First-principles data

compound	theory	remark	calculated Tauc-plot optical bandgap [eV]	refractive index at 633 nm
amorphous Si59Mg30Y6B5 oxide	r2SCAN with HSE06's shift	a learned potential made the glass	6.39	1.589